DFT results

Compound; Space group; Method; Result
ZrCoSi; P4/nmm, No. 129; r2SCAN; "nearest neighbours (Co–Si) 2.32 Å; nearest neighbours (Zr–Si) 2.75 Å"
Zr₂Sn₃; C2/m, No. 12; r2SCAN; nearest neighbours (Zr–Sn) 2.91 Å
Ba₃Ta₂MoO₉; P-3m1, No. 164; r2SCAN+U; "nearest neighbours (Ta–O) 1.97 Å; nearest neighbours (Mo–O) 2.13 Å; nearest neighbours (Ba–O) 2.89 Å"
Y4MgV3O12; P-1; r2SCAN+U; "nearest neighbours (V–O) 1.87 Å; nearest neighbours (Mg–O) 2.02 Å; nearest neighbours (Y–O) 2.21 Å"
CaLa2Pd4Ga2; C2/m; r2SCAN; "nearest neighbours (Pd–Ga) 2.55 Å; nearest neighbours (La–Pd) 2.91 Å; nearest neighbours (Ca–Pd) 3.02 Å"
Sr₂CuZrS₅; Cmc2₁, No. 36; r2SCAN; "nearest neighbours (Cu–S) 2.22 Å; nearest neighbours (Zr–S) 2.52 Å; nearest neighbours (Sr–S) 2.94 Å"
Cs₃As₂; C2/c, No. 15; r2SCAN+rVV10; "nearest neighbours (As–As) 2.38 Å; nearest neighbours (Cs–As) 3.57 Å"
AgCuZrS₃; Cmcm, No. 63; r2SCAN; "nearest neighbours (Cu–S) 2.27 Å; nearest neighbours (Zr–S) 2.57 Å; nearest neighbours (Ag–S) 2.87 Å"